Computed values

compound, space group, system, theory, result, expt.
trigonal CaMg2Bi2, P-3m1, pressure: 2 GPa, PBEsol, lowest optical phonon at the zone centre (negative if imaginary) 60.06 cm⁻¹; mean linear thermal expansion coefficient at 300 K 12.65 10⁻⁶/K; thermal expansion coefficient across the c axis at 300 K 11.10 10⁻⁶/K; thermal expansion coefficient along the c axis at 300 K 15.77 10⁻⁶/K; mean Grüneisen parameter at 300 K 1.254; heat capacity at constant pressure at 300 K 120.40 J/(mol K), -
hexagonal CaSe (calcium selenide), P6_3/mmc, -, PBEsol, lowest optical phonon at the zone centre (negative if imaginary) 82.72 cm⁻¹; mean linear thermal expansion coefficient at 300 K 10.97 10⁻⁶/K; thermal expansion coefficient across the c axis at 300 K 9.756 10⁻⁶/K; thermal expansion coefficient along the c axis at 300 K 13.40 10⁻⁶/K; mean Grüneisen parameter at 300 K 1.035; heat capacity at constant pressure at 300 K 48.00 J/(mol K), "CaSe (B1, Fm-3m): heat capacity 48.1 J/(mol K) (298.15 K)"
rhombohedral bismuth ferrite (BiFeO3), -, -, "PBEsol, harmonic", ratio of the lowest phonon gap's upper edge to its lower (1 if there is no gap) by PBEsol 1.31; zero-point energy by PBEsol 51.8 meV per atom; vibrational entropy at 298 K by PBEsol 123.5 J/(mol K); harmonic heat capacity at 298 K by PBEsol 105.0 J/(mol K), -
BaAgAs, P63/mmc, element: Ba, "PBEsol, harmonic", ratio of the lowest phonon gap's upper edge to its lower (1 if there is no gap) by PBEsol 1.2; zero-point energy by PBEsol 19.1 meV per atom; vibrational entropy at 298 K by PBEsol 135.0 J/(mol K); mean frequency of Ba's vibrations by PBEsol 82 cm⁻¹; mean force constant of Ba by PBEsol 59 N/m; root-mean-square displacement of Ba along one axis at 0 K by PBEsol 0.0404 Å, -
hexagonal Li2CaPd3, P6/mmm, element: Ca, "PET-MAD, harmonic (on a structure that the potential relaxed and DFT didn't)", ratio of the lowest phonon gap's upper edge to its lower (1 if there is no gap) by a learned potential 1.45; zero-point energy by a learned potential 39.0 meV per atom; vibrational entropy at 298 K by a learned potential 193.2 J/(mol K); harmonic heat capacity at 298 K by a learned potential 133.8 J/(mol K); mean frequency of Ca's vibrations by a learned potential 130 cm⁻¹; root-mean-square displacement of Ca along one axis at 298 K by a learned potential 0.125 Å, -
monoclinic HfSiP2N6, C2/c, -, "PBEsol, harmonic, at constant volume", harmonic heat capacity at 298 K by PBEsol 145 J/(mol K), -
hexagonal Dy3Rh2PdBi3, P-62m, -, "a learned potential, quasi-harmonic to first order, at constant pressure, on a structure that the potential relaxed and DFT didn't", heat capacity at constant pressure at 300 K by a learned potential 225.9 J/(mol K), -
trigonal BaMg2Bi2, P-3m1, -, PBEsol, entropy at 298.15 K 215.65 J/(mol K), -
orthorhombic MoFe2B, Cmcm, -, "a learned potential, quasi-harmonic to first order, at constant pressure, on a structure that the potential relaxed and DFT didn't", heat capacity at constant pressure at 300 K by a learned potential 83.6 J/(mol K), -
hexagonal Na5Mg, P-62m, -, PET-OMAD-S (machine-learned potential), mean linear thermal expansion coefficient at 300 K 47.06 10⁻⁶/K; mean Grüneisen parameter at 300 K 1.169; heat capacity at constant pressure at 300 K 153.72 J/(mol K); entropy at 298.15 K 267.06 J/(mol K), -
tetragonal Ba3ZrO5, P4/mmm, -, "a learned potential, harmonic, on a structure that the potential relaxed and DFT didn't", ratio of the lowest phonon gap's upper edge to its lower (1 if there is no gap) by a learned potential 1; zero-point energy by a learned potential 44.2 meV per atom; vibrational entropy at 298 K by a learned potential 270.0 J/(mol K), -
rock-salt zirconium nitride (ZrN), -, -, PET-OMAD-S (machine-learned potential), mean linear thermal expansion coefficient at 300 K 6.803 10⁻⁶/K; mean Grüneisen parameter at 300 K 1.769; heat capacity at constant pressure at 300 K 39.70 J/(mol K); entropy at 298.15 K 38.62 J/(mol K), "linear thermal expansion coefficient 7.2 10⁻⁶/K (mean), heat capacity 40.46 J/(mol K) (298.15 K), standard entropy 9.29 cal/(mol K) (298 K, S298 - S0, without zero-point entropy)"
rhombohedral LiAl2SbO6, R3, -, "PBEsol, harmonic", ratio of the lowest phonon gap's upper edge to its lower (1 if there is no gap) by PBEsol 1; zero-point energy by PBEsol 81.4 meV per atom; vibrational entropy at 298 K by PBEsol 133 J/(mol K); harmonic heat capacity at 298 K by PBEsol 172 J/(mol K), -
cubic CoNiBe2, Fm-3m, -, "PBEsol, quasi-harmonic to first order, at constant pressure", heat capacity at constant pressure at 300 K by PBEsol 78.8 J/(mol K), -
rhombohedral RbLaO2, R-3m, -, "PET-MAD, harmonic, on a structure that the potential relaxed and DFT didn't", ratio of the lowest phonon gap's upper edge to its lower (1 if there is no gap) by a learned potential 1.04; zero-point energy by a learned potential 36.1 meV per atom; vibrational entropy at 298 K by a learned potential 130.8 J/(mol K), -
monoclinic LiWO4H, P2_1/c, -, "a learned potential, harmonic, on a structure that the potential relaxed and DFT didn't", ratio of the lowest phonon gap's upper edge to its lower (1 if there is no gap) by a learned potential 1.17; zero-point energy by a learned potential 108.8 meV per atom; vibrational entropy at 298 K by a learned potential 119.7 J/(mol K), -
orthorhombic Mn3BN, Cmcm, -, "a learned potential, quasi-harmonic to first order, at constant pressure, on a structure that the potential relaxed and DFT didn't", heat capacity at constant pressure at 300 K by a learned potential 99.5 J/(mol K), -
hexagonal Na2S (sodium sulfide), P-62m, -, "PBEsol, harmonic, at constant volume", harmonic heat capacity at 298 K by PBEsol 70.8 J/(mol K), Na2S (Fm-3m): heat capacity 20.299 cal/(mol K) (298 K)
cubic Ca4Ir7As6, Im-3m, -, "PBEsol, quasi-harmonic to first order, at constant pressure, with the electrons' part, if any", heat capacity at constant pressure at 300 K by PBEsol 411 J/(mol K), -
monoclinic ReO2Cl2, C2/m, -, "a learned potential, harmonic, at constant volume, on a structure that the potential relaxed and DFT didn't", harmonic heat capacity at 298 K by a learned potential 101.5 J/(mol K), -
ScGaN2, R-3m, -, PET-OMAD-S (machine-learned potential), lowest optical phonon at the zone centre (negative if imaginary) 147.0 cm⁻¹; mean linear thermal expansion coefficient at 300 K 9.102 10⁻⁶/K; thermal expansion coefficient across the c axis at 300 K 9.915 10⁻⁶/K; thermal expansion coefficient along the c axis at 300 K 7.476 10⁻⁶/K; mean Grüneisen parameter at 300 K 1.900; heat capacity at constant pressure at 300 K 78.88 J/(mol K), -
rock-salt magnesium sulfide (MgS), -, -, PBEsol, mean linear thermal expansion coefficient at 300 K 14.92 10⁻⁶/K; mean Grüneisen parameter at 300 K 1.631; heat capacity at constant pressure at 300 K 46.00 J/(mol K); entropy at 298.15 K 50.62 J/(mol K), "linear thermal expansion coefficient 14.6 10⁻⁶/K (cubic), heat capacity 45.6 J/(mol K) (298 K), standard entropy 12.03 cal/(mol K) (298 K)"
orthorhombic ZrCo2Si2, Fmmm, -, PBEsol, mean linear thermal expansion coefficient at 300 K 7.346 10⁻⁶/K; mean Grüneisen parameter at 300 K 1.625; heat capacity at constant pressure at 300 K 108.65 J/(mol K); entropy at 298.15 K 111.80 J/(mol K), -
Pb3Se2Te, P-3m1, -, PET-OMAD-S (machine-learned potential), entropy at 298.15 K 320.88 J/(mol K), -